Calculations on a disordered solid solution of Mo₀.₆₃₉W₀.₃₆₁Se₂ (#194) with HSE06 yield a theoretical electronic band gap of 1.43 eV.
With r²SCAN+rVV10, we obtain for C₆H₁₆Cl₆HfN₂S₂ (#14) a H–C nearest-neighbor distance of 1.09 Å, a N–C nearest-neighbor distance of 1.29 Å, a H–S nearest-neighbor distance of 1.36 Å, a H–Cl nearest-neighbor distance of 2.33 Å and a Hf–Cl nearest-neighbor distance of 2.45 Å.
With SevenNet-l3i5 (machine-learned potential), we obtain for Cl substituting for O (site 4 of 4) in SrCaSn2O6 (Pmn21) (1 in 24) a substitution energy E_sub of 2.72 eV.
With r²SCAN+rVV10, we obtain for C18H16F4N2 (P-1) a C–H nearest-neighbor distance of 1.08 Å, a C–N nearest-neighbor distance of 1.27 Å, a C–F nearest-neighbor distance of 1.34 Å and a NN C–C separation of 1.38 Å.